{"compound": "Sc2WRh9", "space_group": "P4/mmm, No. 123", "method": "r2SCAN meta-GGA", "Sc-3d N(EF) per eV per Sc atom": 0.58, "W-5d N(EF) per eV per W atom": 0.73, "Rh-4d N(EF) per eV per Rh atom": 0.73}
{"compound": "Zn2Ga7Al2", "space_group": "C2/m", "method": "r2SCAN meta-GGA", "Zn-3d N(EF) per eV per Zn atom": 0.013, "Ga-4s N(EF) per eV per Ga atom": 0.092, "Ga-4p N(EF) per eV per Ga atom": 0.27, "Al-3p N(EF) per eV per Al atom": 0.21}
{"compound": "LiMn2ZrSe6", "space_group": "P-3m1, No. 164", "method": "r²SCAN+rVV10", "Mn-3d N(EF) per eV per Mn atom": 0.28, "Zr-4d N(EF) per eV per Zr atom": 0.076, "Se-4p N(EF) per eV per Se atom": 0.23}
{"compound": "YZr5Zn6", "space_group": "Immm, No. 71", "method": "r2SCAN meta-GGA", "Y-4d N(EF) per eV per Y atom": 0.82, "Zr-4d N(EF) per eV per Zr atom": 0.88, "Zn-3d N(EF) per eV per Zn atom": 0.010}
{"compound": "MnZrSe4", "space_group": "C2/m, No. 12", "method": "r²SCAN+rVV10", "Mn-3d N(EF) per eV per Mn atom": 0.18, "Zr-4d N(EF) per eV per Zr atom": 0.090, "Se-4p N(EF) per eV per Se atom": 0.26}
{"compound": "MgIr3Si7", "space_group": "R-3c, No. 167", "method": "r2SCAN meta-GGA", "Ir-5d N(EF) per eV per Ir atom": 0.17, "Si-3p N(EF) per eV per Si atom": 0.22}
{"compound": "Mg2Ru2In", "space_group": "Cmmm", "method": "r2SCAN meta-GGA", "Ru-4d N(EF) per eV per Ru atom": 0.63, "In-5s N(EF) per eV per In atom": 0.008, "In-5p N(EF) per eV per In atom": 0.15}
{"compound": "Sr3Pt3Zn8", "space_group": "Immm, No. 71", "method": "r2SCAN meta-GGA", "Sr-4d N(EF) per eV per Sr atom": 0.53, "Pt-5d N(EF) per eV per Pt atom": 0.19, "Zn-3d N(EF) per eV per Zn atom": 0.008}
{"compound": "NaCl-type HoSe", "method": "r2SCAN meta-GGA", "Ho-5d N(EF) per eV per Ho atom": 0.76, "Se-4p N(EF) per eV per Se atom": 0.078}
{"compound": "La2Mn3Ge5", "space_group": "Ibam, No. 72", "method": "r2SCAN meta-GGA", "La-5d N(EF) per eV per La atom": 0.51, "La-4f N(EF) per eV per La atom": 0.087, "Mn-3d N(EF) per eV per Mn atom": 0.59, "Ge-4s N(EF) per eV per Ge atom": 0.031, "Ge-4p N(EF) per eV per Ge atom": 0.21}
{"compound": "MoPd6Al", "space_group": "P4/mmm, No. 123", "method": "r2SCAN meta-GGA", "Mo-4d N(EF) per eV per Mo atom": 1.47, "Pd-4d N(EF) per eV per Pd atom": 0.22, "Al-3p N(EF) per eV per Al atom": 0.30}
{"compound": "Ti2Pt9Sn", "space_group": "P4/mmm, No. 123", "method": "r2SCAN meta-GGA", "Ti-3d N(EF) per eV per Ti atom": 0.10, "Pt-5d N(EF) per eV per Pt atom": 0.30, "Sn-5s N(EF) per eV per Sn atom": 0.006, "Sn-5p N(EF) per eV per Sn atom": 0.21}
{"compound": "Ca4PdPt2Ag", "space_group": "R-3m, No. 166", "method": "r2SCAN meta-GGA", "Ca-3d N(EF) per eV per Ca atom": 0.17, "Pd-4d N(EF) per eV per Pd atom": 0.052, "Pt-5d N(EF) per eV per Pt atom": 0.13, "Ag-4d N(EF) per eV per Ag atom": 0.014}
{"compound": "Ti5Mn4Pt", "space_group": "P4/mmm", "method": "r2SCAN meta-GGA", "Ti-3d N(EF) per eV per Ti atom": 0.36, "Mn-3d N(EF) per eV per Mn atom": 0.49, "Pt-5d N(EF) per eV per Pt atom": 0.17}
{"compound": "LaMgIr2Ge2", "space_group": "P-3m1, No. 164", "method": "r2SCAN meta-GGA", "La-5d N(EF) per eV per La atom": 0.61, "La-4f N(EF) per eV per La atom": 0.091, "Ir-5d N(EF) per eV per Ir atom": 0.68, "Ge-4s N(EF) per eV per Ge atom": 0.038, "Ge-4p N(EF) per eV per Ge atom": 0.58}
{"compound": "Sc5Ir6Ga", "space_group": "Immm, No. 71", "method": "r2SCAN meta-GGA", "Sc-3d N(EF) per eV per Sc atom": 0.034, "Ir-5d N(EF) per eV per Ir atom": 0.11, "Ga-4s N(EF) per eV per Ga atom": 0.003, "Ga-4p N(EF) per eV per Ga atom": 0.13}